Simulation summary

AgSb2F12 (space group P-1); r²SCAN+rVV10; per-atom electron population of the occupied Ag(4d) states: 9.3; occupied Ag 4d band centre relative to the VBM: -1.97 eV; per-atom electron population of the occupied Sb(5s) states: 0.6; occupied Sb 5s band centre relative to the VBM: -7.77 eV; per-atom electron population of the occupied Sb(5p) states: 0.8; occupied Sb 5p band centre relative to the VBM: -4.37 eV
La2Mn2O5 (space group Pbam), +1.5% shear deformation between [001] and [010]; HSE06; net spin moment: 0.89 μ_B/atom
Ta2W3Mo2 (space group R-3m); LDA; computed energy band gap: 0.00 eV
3R-MoS2, ε_[11-20] = +1.5%, uniaxial; SevenNet-0+D3(BJ) (machine-learned potential); lowest zone-center optical phonon frequency (negative if imaginary): 231.1 cm-1